compound; space group; system; functional; remark; result; measured
K2TeCl4Br2; I4/mmm, #139; -; DFT (r2SCAN); -; volume 31.1 Å³/atom; -
YF3; Cmcm, #63; -; r2SCAN shifted to the HSE06 gap; -; "onset of direct absorption at 1 per μm 10.35 eV; calculated onset above band gap 0.49 eV; onset of direct absorption at 10 per μm 10.69 eV; direct absorption at 589 nm 0.00 per μm; efficiency of an ideal solar cell 0.5 μm thick by direct absorption 0.0 %"; -
Hf3Sr2O8; C2/m, #12; substitutional F impurity at the O site, crystallographic position 8j, x/a = 0.1, y/b = 0.22, z/c = 0.89; r2SCAN with HSE06 band edges; further charges may be stable; "transition level above valence band (+1/0) 5.12 eV; transition level below conduction band (+1/0) 0.83 eV"; -
Ti3AlC2; P63/mmc; -; DFT (r2SCAN); -; "density 4.25 g/cm³; energy above competing phases -9 meV/atom; cohesive energy 6.36 eV/atom; states at Fermi level 0.28 per eV per atom"; density = 4.25 g/cm³ (hexagonal)
RhFe; Pmma, #51; -; DFT (PBEsol); not the ground state; net moment 1.02 μB/atom; "RhFe (CsCl-type, Pm-3m): saturation moment per atom = 1.85 μB (polycrystal, 52.0 at.% Rh; high-temperature ferromagnetic phase, extrapolated to 0 K, magnetization)"
SnRaLiNaS4; I-4, #82; -; hybrid DFT (HSE06); -; calculated band gap 3.77 eV; -
Hg3SnS4; Pmm2, #25; -; DFT (r2SCAN); -; mean electron mass 0.38 m_e; -
Mo5Ta2Ti; I4/mmm, #139; -; EAM (force field); -; volume 16.3 Å³/atom; -
CuSrSi3; I4mm, #107; -; MACE-MPA-0 (machine-learned potential); -; energy of formation -0.27 eV/atom; -
Ba2MgSbAs; Cmc21; -; r2SCAN+SOC; The undoped crystal's own electrons and holes change the coefficient by 10 μV/K or more up to 10¹⁸ per cm³ at 900 K, and the second set's often at heavier doping and lower temperature too. Those values hang on the gap, and on giving electrons and holes the same relaxation time. r2SCAN usually makes a gap too narrow. HSE06 gives these bands a gap of 1.24 eV; "undoped conductivity over relaxation time (a, 600 K) 0.00025 ×10¹⁸ per Ω m s; undoped conductivity over relaxation time (a, 900 K) 0.014 ×10¹⁸ per Ω m s; undoped conductivity over relaxation time (b, 600 K) 8.4e-05 ×10¹⁸ per Ω m s; undoped conductivity over relaxation time (b, 900 K) 0.0046 ×10¹⁸ per Ω m s; undoped conductivity over relaxation time (c, 600 K) 9.1e-05 ×10¹⁸ per Ω m s; undoped conductivity over relaxation time (c, 900 K) 0.0055 ×10¹⁸ per Ω m s"; -
C32H40N2S2; P-1; -; r2SCAN+rVV10; -; "hole mass (along [1−11]) 0.62 m_e; hole mass (at 26° from a) 31 m_e"; -
Co(0001) on GaN(10−10); -; -; r2SCAN+rVV10; -; spacing 1.92 Å; -
SnAg2Sb; P2_1/m, #11; neutral vacancy on the Ag sublattice (site 2 of 2), 32-atom supercell; DFT (PBEsol); -; density of states within about 0.4 eV of the Fermi level 0.378 states/eV per atom; -
C12H10Cu3N36O2; P-1; -; r2SCAN+rVV10; -; electron mass (along a) 1.9 m_e; -
SrCu2SiS4; I-42m; +3.6% biaxial strain in the (001) plane, other dimensions held; DFT (r2SCAN); -; "lowest optical phonon at the zone centre (negative if imaginary) 21.15 cm⁻¹; mean electronic relative permittivity 6.093; long-wavelength refractive index (mean over directions) 2.468"; -
NbCuO3; C2/m, #12; -; DFT (r2SCAN); -; "percent change of axes for 1 percent of volume (a) 0.32; percent change of axes for 1 percent of volume (b) 0.31; percent change of axes for 1 percent of volume (c) 0.36"; -